{"formula": "monoclinic Nb2RhS6", "sg": "C2/m, monoclinic", "xc": "r2SCAN+rVV10", "layer spacing in the crystal [Å]": 5.92, "shortest contact between layers [Å]": 3.35}
{"formula": "hexagonal ScHBrCl", "sg": "P63mc, hexagonal", "xc": "r2SCAN+rVV10", "layer spacing in the crystal [Å]": 6.68, "shortest contact between layers [Å]": 3.75}
{"formula": "Sr3Ga2", "sg": "I4/mmm", "xc": "r2SCAN+rVV10", "layer spacing in the crystal [Å]": 11.10, "shortest contact between layers [Å]": 4.48}